Computed values

Q: What does r²SCAN+rVV10 give for Tm2S3 (space group Ia-3)?
A: The volume of the unit cell is 1924 Å³ and the number of atoms in the cell is 80.

Q: What does SCAN give for rock-salt ZnS (space group Fm-3m)?
A: The cell volume is 129.3 Å³, the number of atoms in the cell is 8 and the volume per atom is 16.16 Å³.

Q: What does HSE06 hybrid DFT give for Pb2SeTe (space group Pmm2)?
A: The unit cell volume is 130.3 Å³ and the number of formula units Z is 1.

Q: What does DFT-LDA give for LaMg3 (space group Fm-3m)?
A: The unit cell volume is 393.7 Å³ and the number of atoms in the cell is 16.